Calculated properties

TiAgAl2 (P4/mmm), neutral Ti vacancy, 32-atom cell | r2SCAN | average outward displacement of the defect's nearest neighbors: -0.027 Å | displacement d_max of the most displaced host atom: 0.035 Å
Y8Ge3TeSe4 (R-3m) | r²SCAN+rVV10 | number of 4d electrons per yttrium atom in filled states: 2.0 | number of 4s electrons per germanium atom in filled states: 1.3 | DOS-weighted average of E − E_F over occupied Ge 4s states: -8.36 eV | number of 4p electrons per germanium atom in filled states: 3.3 | DOS-weighted average of E − E_F over occupied Ge 4p states: -1.89 eV | number of 5s electrons per tellurium atom in filled states: 1.6
PbCmV2O8 (#119) | HSE06 | calculated smallest direct gap: 1.04 eV
Sc3Ru3GaGe2 (P-62m) | r2SCAN | electronic density of states at the Fermi level N(E_F): 0.41 per eV per atom
Cu6InZn5 (#65) | r2SCAN | electronic density of states at the Fermi level N(E_F): 0.23 per eV per atom
P21/c La2SiO5(10-1) on I4/mmm Sr4As2O(001) | r²SCAN+rVV10 with HSE06 band edges | valence band offset (La2SiO5 relative to Sr4As2O): -3.28 eV | conduction band offset (La2SiO5 relative to Sr4As2O): 1.22 eV
montroydite (HgO) | r²SCAN+rVV10 | c_V(298 K): 0.197 kJ/(kg K)
Ca2Rh2GaSn3 (Cm) | r2SCAN | number of 5s electrons per tin atom in filled states: 1.4 | DOS-weighted average of E − E_F over occupied Sn 5s states: -7.65 eV | number of 5p electrons per tin atom in filled states: 2.9 | DOS-weighted average of E − E_F over occupied Sn 5p states: -3.01 eV
BeCdO2 (#122), (110) slab, O termination above CdBe | r2SCAN | offset of occupied surface levels above the VB edge: 0.11 eV | direction-averaged surface stress (tensile positive): 0.5 N/m
bcc Li (100) on a tetragonal Ba2Nb5O9 (001) substrate | r²SCAN+rVV10 | separation work: 1.93 J/m² | shortest interatomic distance across the interface: 1.89 Å | contact potential difference: -0.0618 eV
SrFe(TeO3)2 (C2/c) | r²SCAN+U | valence-band separation E_v1 − E_v2 within the VBM spin channel: 1.12 eV
AuGaMgSe3 (#8) | PET-MAD-S 1.6 (machine-learned potential) (remark: without LO-TO splitting) | highest phonon wavenumber at q = 0 (without LO–TO splitting): 294 cm⁻¹
C10H11ClO3 (#9) | r²SCAN+rVV10 | energy offset between the first and second valence bands: 0.00 eV
Sc5Si2Te2, (001) film, about 11 Å thick (on the ordered crystal's own axes) | r2SCAN | near-Fermi-level density of states (DOS, window half-width ≈ 0.2 eV): 0.915 states/eV per atom
HfSe2Te2V (#10) | LAK | near-Fermi-level density of states (DOS, window half-width ≈ 0.2 eV): 0.294 states/eV per atom | electron spin polarization in an energy window around E_F: 47.49 % | maximum local spin moment: 1.689 μ_B
Au6Mg2Pd (#12) | vdW-DF3-opt1 | near-Fermi-level density of states (DOS, window half-width ≈ 0.2 eV): 0.283 states/eV per atom
Ag2BeGeSe4 (#82), Ge(Se), growth conditions most conducive to defect formation | r²SCAN with HSE06 band edges | formation energy E_f of the defect with charge +3 for a Fermi level at the top of the valence band: 2.28 eV | formation energy E_f of the defect with charge +2 for a Fermi level at the top of the valence band: 1.61 eV | formation energy E_f of the defect with charge 0 for a Fermi level at the top of the valence band: 1.96 eV | formation energy E_f of the defect with charge -1 for a Fermi level at the top of the valence band: 3.10 eV | formation energy E_f of the defect with charge -2 for a Fermi level at the top of the valence band: 4.99 eV
Al6Cu6Li (#71) | r2SCAN | spectral width of the indefinite-permittivity range: 0.00 eV | average interband ε₂ between 800 and 2500 nm: 59
Ta2TiW3 (#10) | HSE06 | calculated band gap: 0.00 eV
Ge3N8SiSn2 (#160), -0.75% uniaxial strain parallel to [0001] | r2SCAN | lowest optical phonon frequency at Γ (imaginary shown as negative): 120.9 cm⁻¹ | direction-averaged lattice contribution to the thermal conductivity at 300 K: 15.14 W/mK | in-plane (⊥ c) lattice thermal conductivity at 300 K: 14.42 W/mK | lattice thermal conductivity in the c direction at 300 K: 16.59 W/mK | average κ_L at 300 K (isotopically pure): 15.60 W/mK
Cu2MoO4 (#70), N(O) | r²SCAN, against HSE06's band edges | trap depth of the deepest defect level, relative to the nearest band edge: 0.93 eV | acceptor transition level of the dopant relative to the valence-band maximum: 0.93 eV
Fe6RhV (#123) | r2SCAN (remark: metallic, and in good metals electrons carry most of the heat) | bulk-to-shear modulus ratio: 1.97 | longitudinal wave speed c_L: 6.04 km s⁻¹ | shear wave velocity: 3.33 km s⁻¹ | average speed of sound: 3.71 km s⁻¹ | Debye temp.: 477 K | minimum lattice thermal conductivity κ_min: 1.3 W/mK
Ta4VMo3 (Pmmm) | r2SCAN | ΔE_f: -0.16 eV atom⁻¹
Ba3Ga3O14SbSi2 (#150) | revTPSS (remark: doubtful: it includes the strain energy of another functional's geometry) | ΔE_f: -2.50 eV atom⁻¹